Simulation summary

CrMnO4 (Cmcm) was studied in PBE+U, where its unit cell volume (Z = 4) equals 323.3 Å³.

Within r2SCAN+U, bustamite-type CaFeSi2O6 is found to have a unit cell volume (30 atoms) of 363.0 Å³.

trigonal GaBiCl6 (P312) was studied in vdW-DF, where its unit cell volume (8 atoms) equals 228.2 Å³.

Within PBEsol, tetragonal Sc2AsPO8 (I-4m2) is found to have a unit cell volume of 265.2 Å³ and a number of formula units Z of 2.

Within AM05, rhombohedral Pb3SnSTe3 (R3m) is found to have a unit cell volume (hexagonal axes, Z = 3) of 742.8 Å³.

rhombohedral hafnium ditelluride (R-3m) was studied in rVV10, where its unit cell volume (hexagonal axes, 18 atoms) equals 572.6 Å³.

rhombohedral Mn3PtSi4 (R3) was studied in r²SCAN, where its unit cell volume (hexagonal axes, Z = 3) equals 300.7 Å³ and its volume per atom equals 12.53 Å³.

Within rev-vdW-DF2, trigonal HfSSe (P3m1) is found to have a unit cell volume (Z = 3) of 208.4 Å³.

Cs2La2ZnCdS6 (Amm2) was studied in PET-OMat-S+D3(BJ) (machine-learned potential), where its unit cell volume equals 712.4 Å³ and its number of formula units Z equals 2.

rhombohedral Rh3Te8 (R-3) was studied in r²SCAN, where its unit cell volume (hexagonal axes, 33 atoms) equals 826.0 Å³.

tetragonal Co9ZnGa2 (P4/mmm) was studied in GAM, where its unit cell volume equals 141.1 Å³, its number of atoms in the cell equals 12 and its volume per atom equals 11.76 Å³.

tetragonal HfPd2Au3 (P4/mmm) was studied in r²SCAN, where its unit cell volume equals 202.9 Å³ and its number of atoms in the cell equals 12.

Within PET-OMAD-S (machine-learned potential), orthorhombic ScYN2 (Cmmm) is found to have a unit cell volume of 306.7 Å³, a number of atoms in the cell of 24 and a volume per atom of 12.78 Å³.

Within HSE06, orthorhombic MgGeAsP (I212121) is found to have a unit cell volume of 371.5 Å³ and a number of atoms in the cell of 16.

cubic Cs2NaPuBr6 (Fm-3m) was studied in r2SCAN+U, where its unit cell volume equals 1516 Å³, its number of formula units Z equals 4 and its volume per atom equals 37.91 Å³.

H6SeSBr2 (R3m) was studied in MACE-MPA-0+D3(BJ) (machine-learned potential), where its unit cell volume (hexagonal axes, Z = 3) equals 513.3 Å³.

tetragonal CaLa2Cu2O6 (I4/mmm) was studied in r2SCAN+U, where its unit cell volume (22 atoms) equals 282.3 Å³ and its volume per atom equals 12.83 Å³.

Within PBEsol, Ag7Ga2 (P-3m1) is found to have a unit cell volume of 148.7 Å³ and a number of formula units Z of 1.

trigonal Li2BaSrSb2 (P-3m1) was studied in PBEsol, where its unit cell volume equals 172.5 Å³ and its number of formula units Z equals 1.

Within PBEsol, tetragonal AuAl4Si (P4/mmm) is found to have a unit cell volume of 107.3 Å³, a number of atoms in the cell of 6 and a volume per atom of 17.89 Å³.

Within PBEsol, rhombohedral V3RhGaTe8 (R3m) is found to have a unit cell volume (hexagonal axes) of 926.2 Å³ and a number of formula units Z of 3.

Within PBEsol, rhombohedral Sc2CaSnO6 (R3) is found to have a unit cell volume (hexagonal axes, Z = 3) of 369.6 Å³.

triclinic Li3B2Cl9 (P-1) was studied in r²SCAN, where its unit cell volume (28 atoms) equals 651.3 Å³.

Within r²SCAN, monoclinic CsPt2P2 (C2/m) is found to have a unit cell volume of 247.3 Å³ and a number of formula units Z of 2.